Calculated properties

Formula & Symmetry & Functional & ΔE$_{f}$ [eV per atom] \\
\hline
V$_{5}$WSi$_{2}$ & P$\bar{4}$m2, tetragonal & r²SCAN & -0.48 \\
GeAsP & C2, monoclinic & r2SCAN+rVV10 & 0.02 \\